| compound | space group | functional | states at the Fermi level [per eV per atom] |
|---|---|---|---|
| erbium copper germanide ErCu2Ge2 | #139 | DFT (r2SCAN) | 0.20 |
| intermetallic Nb14AlSn | #123 | DFT (r2SCAN) | 0.97 |